DFT results

Crystal & Symmetry & Case & experiment & Functional & Remark & Result \\
\hline
PtOsW & Pnma & - & - & DFT (r2SCAN) & - & E_hull (compound itself excluded from the hull) 81 meV per atom; E_coh per atom 7.37 eV atom⁻¹; density of states at the Fermi level 0.51 per eV per atom \\
CaZn2P2 & P-3m1 & - & - & PBEsol+D3(BJ) & doubtful: it includes the strain energy of another functional's geometry & enthalpy of formation -0.72 eV atom⁻¹ \\
Ag2Li7As3 & I-4m2 & - & - & hybrid DFT (HSE06) & - & magnetization M 0.00 μB per atom \\
fluorite CdF2 & - & +2.4% (001) biaxial strain, out-of-plane dimension fixed & - & DFT (PBEsol) & doubtful & harmonic average of the effective mass of holes over crystal directions 2.700 m0 \\
TcWP2 & P-6m2 & - & - & DFT (r2SCAN) & - & V/N 14.2 Å³ per atom \\
MgKSb & P4/nmm & - & - & PET-OMAD-S (machine-learned potential) & - & bulk modulus K 23 GPa \\
zincblende AlAs & F-43m & (110) face, 8.1 Å slab & bulk AlAs (F-43m): smallest direct gap = 3.13 eV (Γ point) & r2SCAN+rVV10 & - & theoretical smallest direct gap 2.001 eV \\
half-Heusler CoTiSb & - & +2.4% (001) biaxial strain, out-of-plane dimension fixed & - & PET-OMAD-S (machine-learned potential) & - & E_strain 19.62 meV per atom; mean in-plane stress (negative in compression) 7.383 GPa \\
BiB2O4F & P3_2 & - & - & hybrid DFT (HSE06) & - & static relative permittivity 13.3 \\
mercury in a 1000 nm film of Ga19In17N36 with a doping density of 1×10^17 cm^-3 & - & - & - & VASP (PBE+U) & - & transition level referenced to the VBM 0.7167 eV; voltage under open-circuit conditions 1.35 V \\
SnNbCl7 & Cm & - & - & r2SCAN+rVV10 with independent particles and HSE06's gap & - & electronic contribution to the relative permittivity at the independent-particle level 4.99; spread in the absorption edge across light polarizations 0.44 eV; maximum theoretical power conversion efficiency (PCE) of a solar absorber layer 500 nm thick 19.6 %; α at λ = 589 nm 0.00 per μm \\
Ru3TmB2 & P6/mmm & - & - & r2SCAN, Reuss's bound at 300 K & - & r2SCAN-calculated K_Reuss at 300 K 230.8 GPa \\
Mo2CaAs2 & I4/mmm & - & - & DFT (PBEsol) & - & lowest ω_opt(Γ) (< 0 if imaginary) 99.32 cm-1 \\
bixbyite In2O3 & Ia-3 & Sn replacing In (site 2 of 2), site fraction 1/16 & - & SevenNet-0 (machine-learned potential) & - & energy of substitution 0.01 eV \\
FeSc2 & I4/mcm & - & - & DFT (LDA) & - & enthalpy of formation -0.14 eV atom⁻¹ \\
SnSi3 & R3m & on the lattice of GeSi3 & - & DFT (PBEsol) & - & DOS within ~0.2 eV of EF 0.088 states/eV per atom \\